Calculated properties

crystal  symmetry  method  remark  magnetic moment per formula unit [μB]
Ag16ZnGa6B8PoS32  I-4  r²SCAN  -  0.00
antiperovskite MgNi3C  -  r²SCAN  -  0.54
NaLa3S4  No. 221  r²SCAN+rVV10  -  0.00
Ga2CrPuO8  No. 65  r²SCAN  -  4.00
Sr11EuBi12Cu12S36  Pm  r²SCAN  the magnetic order is undecided  7.00
TaO2(NO3)  No. 63  r²SCAN+rVV10  -  0.00
B4N4Se3  No. 3  r²SCAN  -  0.00
Ca3VCl8  No. 166  r²SCAN+U+rVV10  -  0.00
Ca2Pd6H  R3m  r²SCAN  -  0.00
Ba4Ta2WO12  No. 166  r²SCAN  -  0.00
AgCoIn2Bi2  No. 22  PBEsol+SOC  another spin order may be lower  0.78
VMnFe2  Fm-3m  r²SCAN  -  5.41